Calculated properties

Task: estimate the r2SCAN+rVV10 result for KMnZrSe3 (Cmcm).
Answer: E_above_hull 18 meV atom⁻¹, cohesive energy of the solid 4.46 eV atom⁻¹, DOS(EF) 0.28 per eV per atom, unrenormalized Sommerfeld coefficient γ0 3.96 mJ/(mol K²) and density 4.73 g cm⁻³

Task: estimate the r2SCAN result for ScAu2Ge (Cmcm).
Answer: E_above_hull 108 meV atom⁻¹, cohesive energy of the solid 4.24 eV atom⁻¹, DOS(EF) 0.36 per eV per atom, unrenormalized Sommerfeld coefficient γ0 3.40 mJ/(mol K²), density 11.56 g cm⁻³ and SOC-corrected formation energy -0.569 eV atom⁻¹

Task: estimate the r2SCAN+rVV10 result for BaSrAs4 (Pm).
Answer: E_above_hull 35 meV atom⁻¹, cohesive energy of the solid 3.67 eV atom⁻¹, DOS(EF) 0.06 per eV per atom, unrenormalized Sommerfeld coefficient γ0 0.90 mJ/(mol K²) and density 5.36 g cm⁻³

Q: What does r2SCAN give for WNi2 (Immm)?
A: The E_above_hull is 24 meV atom⁻¹, the cohesive energy of the solid is 5.79 eV atom⁻¹, the DOS(EF) is 0.58 per eV per atom, the unrenormalized Sommerfeld coefficient γ0 is 4.11 mJ/(mol K²), the density is 13.77 g cm⁻³ and the SOC-corrected formation energy is -0.025 eV atom⁻¹.

Q: What does r2SCAN give for Sc2HgTl (Fm-3m)?
A: The E_above_hull is 2 meV atom⁻¹, the cohesive energy of the solid is 3.07 eV atom⁻¹, the DOS(EF) is 0.53 per eV per atom, the unrenormalized Sommerfeld coefficient γ0 is 4.96 mJ/(mol K²), the density is 9.27 g cm⁻³ and the SOC-corrected formation energy is -0.482 eV atom⁻¹.

Task: estimate the r2SCAN+rVV10 result for Mg2In2Bi (P4/mbm).
Answer: E_above_hull 144 meV atom⁻¹, cohesive energy of the solid 2.34 eV atom⁻¹, DOS(EF) 0.37 per eV per atom, unrenormalized Sommerfeld coefficient γ0 4.35 mJ/(mol K²), density 6.51 g cm⁻³ and SOC-corrected formation energy -0.046 eV atom⁻¹

Task: estimate the r2SCAN+rVV10 result for CeVSb3 (Pbcm).
Answer: E_above_hull 0.0 meV atom⁻¹, cohesive energy of the solid 4.22 eV atom⁻¹, DOS(EF) 0.51 per eV per atom, unrenormalized Sommerfeld coefficient γ0 5.95 mJ/(mol K²), density 7.35 g cm⁻³ and SOC-corrected formation energy -0.684 eV atom⁻¹

Task: estimate the r2SCAN result for SrGaSn (P63/mmc).
Answer: E_above_hull 0.0 meV atom⁻¹, cohesive energy of the solid 3.27 eV atom⁻¹, DOS(EF) 0.17 per eV per atom, unrenormalized Sommerfeld coefficient γ0 1.20 mJ/(mol K²), density 5.38 g cm⁻³ and SOC-corrected formation energy -0.636 eV atom⁻¹

Q: What does r2SCAN+rVV10 give for Ag6InBr12 (R-3)?
A: The E_above_hull is 42 meV atom⁻¹, the cohesive energy of the solid is 2.54 eV atom⁻¹, the DOS(EF) is 0.31 per eV per atom, the unrenormalized Sommerfeld coefficient γ0 is 13.9 mJ/(mol K²) and the density is 5.46 g cm⁻³.

Q: What does r2SCAN+rVV10 give for CeYC2Cl2 (Cm)?
A: The E_above_hull is 26 meV atom⁻¹, the cohesive energy of the solid is 5.96 eV atom⁻¹, the DOS(EF) is 0.37 per eV per atom, the unrenormalized Sommerfeld coefficient γ0 is 5.22 mJ/(mol K²) and the density is 4.32 g cm⁻³.

Task: estimate the r2SCAN+rVV10 result for Rb2Cu2PuTe4 (C2/m).
Answer: E_above_hull 7 meV atom⁻¹, cohesive energy of the solid 3.54 eV atom⁻¹, DOS(EF) 0.45 per eV per atom, unrenormalized Sommerfeld coefficient γ0 9.54 mJ/(mol K²), density 6.23 g cm⁻³ and SOC-corrected formation energy -0.915 eV atom⁻¹

Q: What does r2SCAN+rVV10 give for GdSb (Fm-3m)?
A: The E_above_hull is 0.0 meV atom⁻¹, the cohesive energy of the solid is 4.90 eV atom⁻¹, the DOS(EF) is 0.12 per eV per atom, the unrenormalized Sommerfeld coefficient γ0 is 0.54 mJ/(mol K²), the density is 7.64 g cm⁻³ and the SOC-corrected formation energy is -1.361 eV atom⁻¹.
Measurements on it find a formation enthalpy of -65.5 kcal/mol (NaCl type).

Task: estimate the r2SCAN result for W2Fe3Pt4 (C2/m).
Answer: E_above_hull 93 meV atom⁻¹, cohesive energy of the solid 6.04 eV atom⁻¹, DOS(EF) 0.38 per eV per atom, unrenormalized Sommerfeld coefficient γ0 8.10 mJ/(mol K²), density 17.05 g cm⁻³ and SOC-corrected formation energy -0.179 eV atom⁻¹

Q: What does r2SCAN give for SrIr4In6 (I-42m)?
A: The E_above_hull is 32 meV atom⁻¹, the cohesive energy of the solid is 4.38 eV atom⁻¹, the DOS(EF) is 0.64 per eV per atom, the unrenormalized Sommerfeld coefficient γ0 is 16.6 mJ/(mol K²), the density is 10.56 g cm⁻³ and the SOC-corrected formation energy is -0.312 eV atom⁻¹.

Task: estimate the r2SCAN result for Ta2Nb3 (Fmmm).
Answer: E_above_hull 3 meV atom⁻¹, cohesive energy of the solid 7.04 eV atom⁻¹, DOS(EF) 1.34 per eV per atom, unrenormalized Sommerfeld coefficient γ0 15.85 mJ/(mol K²), density 11.79 g cm⁻³ and SOC-corrected formation energy -0.004 eV atom⁻¹
Experiment gives Nb0.6Ta0.4 (alloy, Im-3m) a Sommerfeld coefficient of 6.7 mJ/(mol K²).

Task: estimate the r2SCAN+rVV10 result for Rb2ScPaS4 (P2/m).
Answer: E_above_hull 43 meV atom⁻¹, cohesive energy of the solid 4.98 eV atom⁻¹, DOS(EF) 0.44 per eV per atom, unrenormalized Sommerfeld coefficient γ0 8.32 mJ/(mol K²), density 4.65 g cm⁻³ and SOC-corrected formation energy -1.851 eV atom⁻¹

Q: What does r2SCAN give for Nb2IrB2 (P4/mbm)?
A: The E_above_hull is 59 meV atom⁻¹, the cohesive energy of the solid is 7.22 eV atom⁻¹, the DOS(EF) is 0.66 per eV per atom, the unrenormalized Sommerfeld coefficient γ0 is 7.75 mJ/(mol K²), the density is 11.05 g cm⁻³ and the SOC-corrected formation energy is -0.743 eV atom⁻¹.

Task: estimate the r2SCAN result for YFe2Al9 (I41/amd).
Answer: E_above_hull 67 meV atom⁻¹, cohesive energy of the solid 4.07 eV atom⁻¹, DOS(EF) 0.44 per eV per atom, unrenormalized Sommerfeld coefficient γ0 12.4 mJ/(mol K²) and density 3.92 g cm⁻³

Task: estimate the r2SCAN result for NbAlB3 (Cmcm).
Answer: E_above_hull 103 meV atom⁻¹, cohesive energy of the solid 6.12 eV atom⁻¹, DOS(EF) 0.26 per eV per atom, unrenormalized Sommerfeld coefficient γ0 3.05 mJ/(mol K²) and density 5.31 g cm⁻³

Task: estimate the r2SCAN result for Ba3In2Si2 (Immm).
Answer: E_above_hull 61 meV atom⁻¹, cohesive energy of the solid 3.42 eV atom⁻¹, DOS(EF) 0.38 per eV per atom, unrenormalized Sommerfeld coefficient γ0 6.37 mJ/(mol K²) and density 4.86 g cm⁻³

Q: What does r2SCAN give for Rh3Cu7 (C2/m)?
A: The E_above_hull is 55 meV atom⁻¹, the cohesive energy of the solid is 4.30 eV atom⁻¹, the DOS(EF) is 0.94 per eV per atom, the unrenormalized Sommerfeld coefficient γ0 is 22.1 mJ/(mol K²) and the density is 10.2 g cm⁻³.

Task: estimate the r2SCAN result for Fe3ZnSb8 (P2/m).
Answer: E_above_hull 114 meV atom⁻¹, cohesive energy of the solid 2.90 eV atom⁻¹, DOS(EF) 0.33 per eV per atom, unrenormalized Sommerfeld coefficient γ0 9.4 mJ/(mol K²), density 7.61 g cm⁻³ and SOC-corrected formation energy 0.086 eV atom⁻¹

Q: What does r2SCAN give for Sc5Co2PdIn2 (P4/mbm)?
A: The E_above_hull is 114 meV atom⁻¹, the cohesive energy of the solid is 4.29 eV atom⁻¹, the DOS(EF) is 0.56 per eV per atom, the unrenormalized Sommerfeld coefficient γ0 is 13.3 mJ/(mol K²) and the density is 5.88 g cm⁻³.

Q: What does r2SCAN give for MgPd5Ga (P4/mmm)?
A: The E_above_hull is 76 meV atom⁻¹, the cohesive energy of the solid is 4.06 eV atom⁻¹, the DOS(EF) is 0.43 per eV per atom, the unrenormalized Sommerfeld coefficient γ0 is 7.14 mJ/(mol K²) and the density is 9.41 g cm⁻³.